According to r2SCAN, WPd5Ag2 (I4/mmm) has an unscreened free-electron (Drude) plasma energy of 3.49 eV, an unscreened plasma energy (minimum over polarisation directions) of 2.66 eV, a lowest bulk plasmon energy of 21.98 eV, a plasmonic FOM (−Re ε/Im ε) at 633 nm of 0.14, an absorptance averaged over the solar spectrum in the opaque limit of 36 % and a visible light transmission (VLT) through a 10 nm film of 12 %.

According to r2SCAN, glassy AsSe (atomic ratio As:Se = 9:91) (remark: a learned potential made the glass) has an ε(0) of 8.41.

At the r2SCAN level, nickel at an interstitial site in glassy Y2O3 (mean over sites, Fermi level at the valence band's top, against fcc Ni) (remark: the same calculation in HSE06 failed its lab check; a learned potential made the glass) shows a formation energy of the +3 charge state of -2.95 eV, a formation energy of the +2 charge state of -2.54 eV, a formation energy of the +1 charge state of -0.77 eV and a formation energy of the 0 charge state of 1.81 eV.

At the r2SCAN+rVV10 with HSE06 band edges level, tetragonal zinc phosphide (001)/cubic zirconium oxysulfide (100), fit 2 shows a valence band lineup (Zn3P2 measured from ZrOS) of 2.31 eV and a conduction band lineup (Zn3P2 measured from ZrOS) of -0.00332 eV.